Computed values

We ran DFT-PBE on CaFe2O4 (I41/amd) and found that its total magnetic moment per formula unit is 0.00 μB.

We ran DFT-r2SCAN on willemite-II N4Si3 (I-43d) and found that its magnetic moment is 0.00 μB per formula unit.

When Pd3Cu2 (I4/mmm) is calculated with DFT-r2SCAN, the net magnetic moment is 0.00 μB/formula unit.

When Ba2IP (R-3m) is calculated with HSEsol, the total spin moment is 0.00 μB/formula unit.

When F5MnTi (P-1) is calculated with DFT-r2SCAN, the total magnetic moment is 0.00 μB/formula unit.

When B4CoV (P6/mmm) is calculated with DFT-r2SCAN, the total spin moment is 0.00 μB per formula unit.

We ran DFT-r2SCAN on Hf3Rh3Ti2 (Immm) and found that its total spin moment is 0.00 μB/formula unit.

We ran DFT-r2SCAN on AmReH9 (P63/mmc) and found that its magnetic moment is 7.00 μB per formula unit.

We ran DFT-r2SCAN on NdNi2Bi2 (P4/nmm) (remark: 4f moments left out) and found that its net magnetisation is 0.00 μB per formula unit.

We ran r2SCAN+U on F6MgW (R-3) (remark: the magnetic order is undecided) and found that its total magnetic moment per formula unit is 2.0 μB.

We ran HISS on Ni7Co (R-3m) (remark: doubtful: the cell isn't fully relaxed; another spin order may be lower) and found that its total magnetization per formula unit is 9.52 μB.

When K3NaCaAs2 (P-4m2) is calculated with DFT-r2SCAN, the net magnetic moment is 0.00 μB/formula unit.